We ran EAM (force field) on tetragonal Ag₆Co₂Ti₃Zr₅ (I4mm, no. 107) and found that its shear sound speed (polycrystalline) is 2.031 km s⁻¹ and its Debye temperature derived from elastic moduli is 258.9 K.